Ca3MgAsSe2Cl (space group Immm) by HSE06 → mean distance from Mg to its 6 nearest neighbours 2.881 Å